DFT results

BaPtSi3 [I4mm], (001) surface, ending in half a plane of Ba over Pt by r2SCAN -> E_vac − EF 1.57 eV
Fr3Mn2Br7 [I4/mmm] by r2SCAN+U+rVV10 -> magnitude of ms(Mn) with SOC 4.52 Bohr magnetons
SbP3O9 [Cc] by r2SCAN -> single-crystal elastic constant C11 83.1 GPa, single-crystal elastic constant C12 24.1 GPa, single-crystal elastic constant C13 29.9 GPa, single-crystal elastic constant C22 55.6 GPa, single-crystal elastic constant C23 36.7 GPa, single-crystal elastic constant C33 91.2 GPa
Mg3BO5H2F [Pm] by r2SCAN+rVV10 -> D_calc 2.86 g/cc, energy relative to competing phases -2 meV/atom, cohesive energy 5.26 eV/atom
post-perovskite MgGeO3, point defect Al(i) by r2SCAN, against HSE06's band edges -> trap depth of the deepest defect level, relative to the nearest band edge 1.73 eV
Ni4LaGe2 [I4/mcm] by r2SCAN -> cell volume per atom 14.6 Å³/atom
Rh4ScGe2 [Pnma] by r2SCAN -> number of electrons in occupied 3d states per Sc atom 1.7, mean energy of the filled scandium 3d states measured from the Fermi level -2.58 eV, number of electrons in occupied 4d states per Rh atom 8.4, mean energy of the filled rhodium 4d states measured from the Fermi level -2.76 eV, number of electrons in occupied 4s states per Ge atom 1.3, mean energy of the filled germanium 4s states measured from the Fermi level -9.89 eV
RuSrO3 [Cmcm] by r2SCAN -> single-crystal elastic constant C11 364 GPa, single-crystal elastic constant C12 93.0 GPa, single-crystal elastic constant C13 72.0 GPa, single-crystal elastic constant C22 219 GPa, single-crystal elastic constant C23 129 GPa, single-crystal elastic constant C33 371 GPa